First-principles data

Q: What does r2SCAN+rVV10 give for ordered Rb₂K₀.₅Na₀.₅Bi in No. 187?
A: The E_above_hull is 12 meV/atom, the cohesive energy is 1.80 eV/atom, the density is 3.77 g/cm^3 and the formation energy with SOC is -0.485 eV/atom.

Q: What does r2SCAN give for Mg₂Ti in No. 164?
A: The magnetic moment is 0.00 μB per atom.

Task: estimate the r2SCAN result for Zr₂TaC₃ in No. 139.
Answer: Bader partial charge averaged over Zr sites 1.99 e, Bader partial charge averaged over Ta sites 2.03 e and Bader partial charge averaged over C sites -2.00 e

Q: What does r2SCAN, with independent particles give for PaB₁₂ in No. 225 (gap: HSE06, wavelength: 385, period: 100, width: 30, height: 150)?
A: The thin-film refractive index (n) at λ = 385 nm is 3.50 and the k_film(385 nm) is 2.69.

Task: estimate the r2SCAN+rVV10 result for orthorhombic LaScO₃(100) on orthorhombic LaFeO₃(100).
Answer: work of separation W_sep 2.80 J/m^2, shortest film–substrate distance 2.02 Å and interface dipole -0.385 eV

Q: What does r2SCAN give for Ti₄Mn₃Rh in No. 123?
A: The lattice parameter along the a axis is 2.987 Å, the length of lattice vector c is 12.04 Å, the density is 7.103 g/cm^3, the mean NN distance is 2.565 Å and the average nearest-neighbor distance around Ti (CN = 14) is 2.765 Å.

Q: What does r2SCAN give for CoNi₂Pd in No. 160?
A: The free-carrier plasma energy without interband screening is 6.45 eV, the lowest of the three principal unscreened plasma energies is 5.22 eV, the LSPR quality factor −ε′/ε″ (λ = 633 nm) is 0.71, the solar absorptance of an opaque sample is 26 %, the luminous transmittance T_lum for a 10 nm thin film is 17 % and the hyperbolic bandwidth is 0.00 eV.

Q: What does r2SCAN give for Ba₂AgIn₃ in No. 8?
A: The modulus of rigidity is 17.5 GPa, the E-modulus is 44.8 GPa, the Poisson's coefficient ν is 0.28, the density is 6.34 g/cm^3, the bulk modulus B is 33.5 GPa and the universal anisotropic index is 0.59.

Q: What does r2SCAN with HSE06 band edges give for antimony incorporated on the germanium sublattice in BeGeAs₂ in No. 122?
A: The trap level Et − Ev (+1/0) is 1.08 eV and the trap depth Ec − Et (+1/0) is 0.21 eV.

Task: estimate the r2SCAN+D3(BJ) result for TaPtSSe₃ in No. 156.
Answer: C33 34.95 GPa, C44 12.84 GPa and ν_VRH 0.255

Task: estimate the r2SCAN+rVV10 result for hexagonal Cr₂AlC(0001) on cubic TiN(100), lattice match 2.
Answer: work of separation W_sep 2.93 J/m^2, shortest film–substrate distance 1.99 Å and work function difference (Cr₂AlC minus TiN) 1.85 eV

Task: estimate the r2SCAN with HSE06 band edges result for the titanium self-interstitial in ordered Zr₀.₇₅Ti₀.₂₅O₂ in No. 121 (remark: further charges may be stable).
Answer: trap level Et − Ev (+5/+4) 0.93 eV, trap depth Ec − Et (+5/+4) 4.20 eV, trap level Et − Ev (+4/+3) 3.28 eV, trap depth Ec − Et (+4/+3) 1.85 eV, trap level Et − Ev (+3/+2) 3.35 eV and trap depth Ec − Et (+3/+2) 1.77 eV

Task: estimate the HSE06 result for Na₃(CO₃)₂ in No. 58.
Answer: theoretical band gap in one spin channel 7.36 eV

Task: estimate the r2SCAN result for a BiSc₆S₄(100) slab in No. 63 (outermost layer BiSc₆S₄, subsurface BiSc₆S₄).
Answer: mean tensile surface stress (τ11 + τ22)/2 0.2 N/m

Task: estimate the r2SCAN result for LaAu₂As₂ in No. 139.
Answer: optical dielectric constant (real part, 633 nm) 7.8 and imaginary part of the dielectric function at 633 nm 17

Task: estimate the PBEsol result for a (101) film of Sr2Ag (about 10 Å thick, with La for the outermost Sr).
Answer: mean NN distance 3.119 Å, thickness d from the bottommost to the topmost atom 8.079 Å and nearest-neighbor distance between a substituted site and the rest of the film 2.997 Å

Task: estimate the r2SCAN result for LaNiRhP₂ in No. 129.
Answer: Im ε_inter at ħω = 0.5 eV 44, Im ε_inter at ħω = 0.75 eV 40, Im ε_inter at ħω = 1 eV 37, Im ε_inter at ħω = 1.25 eV 22, Im ε_inter at ħω = 1.5 eV 18 and Im ε_inter at ħω = 2 eV 21

Task: estimate the r2SCAN+rVV10 result for Cd[B(OH)₄]₂·2H₂O in No. 13.
Answer: first-neighbor distance r(H–O) 0.97 Å, first-neighbor distance r(B–O) 1.46 Å and first-neighbor distance r(Cd–O) 2.28 Å

Task: estimate the r2SCAN with HSE06 band edges result for F on S's site in Cu2HgSnSeS3 in Cm (site 2a at 0.89 0 0.77, in the growth that favours it most) (remark: further charges may be stable).
Answer: energy of formation for net charge +1 with the electron chemical potential at the VBM 0.61 eV, energy of formation for net charge -1 with the electron chemical potential at the VBM 1.75 eV and energy of formation for net charge -2 with the electron chemical potential at the VBM 3.30 eV

Q: What does r2SCAN give for Tb₂Mo₃Si₄ in No. 14?
A: The DOS at the Fermi level is 0.34 per eV per atom.

Q: What does r2SCAN+U+rVV10 give for Tl₂CoCl₄ in No. 11?
A: The magnetic moment is 0.00 μB per atom.

Q: What does r2SCAN+rVV10 give for two-layer LuCl(OH)₂ (bulk space group 62)?
A: The ideal work of separation is 0.787 J/m^2, the shear-mode force constant per unit area is 50.2 GPa/nm and the vertical gap between the layers' outermost atomic centres is 0.919 Å.

Q: What does HSEsol give for the (10-10) surface of Hf2Mn3Ga in P63/mmc (8.5 Å film)?
A: The theoretical Eg is 0.00 eV.

Q: What does HSE06+SOC give for electrons in NaBa2ReO6 in Fm-3m?
A: The Seebeck coefficient α for a doping density of 1e+18/cm³ at 300 K is -601 uV/K, the Seebeck coefficient α for a doping density of 1e+19/cm³ at 300 K is -404 uV/K, the Seebeck coefficient α for a doping density of 1e+20/cm³ at 300 K is -213 uV/K and the Seebeck coefficient α for a doping density of 1e+21/cm³ at 300 K is -70 uV/K.